{"compound": "hexagonal V4C2AsS", "space_group": "P-6m2", "method": "r2SCAN", "shear modulus [GPa]": 127, "Young's modulus [GPa]": 317, "Poisson ratio": 0.25, "density [g/cm³]": 6.05, "hydrostatic bulk modulus [GPa]": 212, "universal anisotropy index": 0.24}
{"compound": "triclinic C9H12Cu2N8O3", "space_group": "P-1", "method": "r²SCAN+rVV10", "shear modulus [GPa]": 6.8, "Young's modulus [GPa]": 17.9, "Poisson ratio": 0.31, "density [g/cm³]": 2.04, "hydrostatic bulk modulus [GPa]": 11.9, "universal anisotropy index": 6.7}
{"compound": "cubic ordered Cd0.25Zn0.75Se", "space_group": "P-43m", "method": "r²SCAN+rVV10", "shear modulus [GPa]": 24, "Young's modulus [GPa]": 65}
{"compound": "cubic LaCu3Cr4O12", "space_group": "Im-3", "method": "r2SCAN", "shear modulus [GPa]": 126, "Young's modulus [GPa]": 319}
{"compound": "TmMg2", "space_group": "P63/mmc", "method": "r2SCAN", "shear modulus [GPa]": 27.4, "Young's modulus [GPa]": 68.9, "Poisson ratio": 0.25, "density [g/cm³]": 4.79, "hydrostatic bulk modulus [GPa]": 46.8, "universal anisotropy index": 0.10}
{"compound": "monoclinic CuAs2", "space_group": "P21/c", "method": "r2SCAN", "shear modulus [GPa]": 41, "Young's modulus [GPa]": 104}
{"compound": "orthorhombic Ba2PdCu3", "space_group": "Fmmm", "method": "r2SCAN", "shear modulus [GPa]": 21.9, "Young's modulus [GPa]": 57.2, "Poisson ratio": 0.30, "density [g/cm³]": 6.39, "hydrostatic bulk modulus [GPa]": 47.7, "universal anisotropy index": 0.05}
{"compound": "cubic V7Ge", "space_group": "Pm-3", "method": "r2SCAN", "shear modulus [GPa]": 92, "Young's modulus [GPa]": 239}
{"compound": "tetragonal ordered Mg0.4Cd0.2Zn0.4Se", "space_group": "I-4m2", "method": "r²SCAN+rVV10", "shear modulus [GPa]": 20, "Young's modulus [GPa]": 54}
{"compound": "cubic Ti2Ir6B", "space_group": "Fm-3m", "method": "r2SCAN", "shear modulus [GPa]": 168, "Young's modulus [GPa]": 426, "Poisson ratio": 0.27, "density [g/cm³]": 17, "hydrostatic bulk modulus [GPa]": 309, "universal anisotropy index": 0.00}
{"compound": "orthorhombic Nb4Cr2Si5", "space_group": "Ibam", "method": "PBEsol", "shear modulus [GPa]": 126, "Young's modulus [GPa]": 315}
{"compound": "WSb11As12Te36", "space_group": "Pm", "method": "r²SCAN+rVV10", "shear modulus [GPa]": 17, "Young's modulus [GPa]": 42}
{"compound": "Hf3Te2", "space_group": "I4/mmm", "method": "r²SCAN+rVV10", "shear modulus [GPa]": 38.2, "Young's modulus [GPa]": 93.3, "Poisson ratio": 0.22, "density [g/cm³]": 10.6, "hydrostatic bulk modulus [GPa]": 44.2, "universal anisotropy index": 2.7}
{"compound": "orthorhombic RuOF3", "space_group": "P212121", "method": "r2SCAN", "shear modulus [GPa]": 37.4, "Young's modulus [GPa]": 84.6, "Poisson ratio": 0.13, "density [g/cm³]": 4.80, "hydrostatic bulk modulus [GPa]": 32.5, "universal anisotropy index": 1.1}
{"compound": "tetragonal CaZr2Zn3", "space_group": "P4/mmm", "method": "r2SCAN", "shear modulus [GPa]": 41.7, "Young's modulus [GPa]": 106, "Poisson ratio": 0.27, "density [g/cm³]": 5.80, "hydrostatic bulk modulus [GPa]": 78.3, "universal anisotropy index": 0.83}
{"compound": "monoclinic ordered Ba0.5Ca0.5P2O6", "space_group": "P21/c", "method": "r2SCAN", "shear modulus [GPa]": 25.6, "Young's modulus [GPa]": 63.9, "Poisson ratio": 0.25, "density [g/cm³]": 3.20, "hydrostatic bulk modulus [GPa]": 41.9, "universal anisotropy index": 0.90}